Task: estimate the r²SCAN result for Ag6Au7 (R-3m, No. 166).
Answer: unit-cell volume (hexagonal axes) 725.0 Å³, number of formula units Z 3 and volume per atom 18.59 Å³

Task: estimate the r²SCAN result for CaCdMn8As4 (P2/m, No. 10) (remark: doubtful: the cells may be in different spin or electronic states, so their differences needn't come from the stated change).
Answer: unit-cell volume (Z = 1) 261.7 Å³

Task: estimate the r²SCAN result for Ba2Be2O(BO3)2 (P-6c2, No. 188).
Answer: unit-cell volume (Z = 2) 322.7 Å³

Q: What does vdW-DF-cx give for C15 HfV2?
A: The unit-cell volume (24 atoms) is 377.0 Å³ and the volume per atom is 15.71 Å³.